Computed values

Crystal	Symmetry	Functional	Surface energy of the lowest termination of the easiest face [J/m²]	Work function of the lowest termination of the easiest face [eV]
LaHf2N3	P-3m1	DFT-r2SCAN	1.40	1.87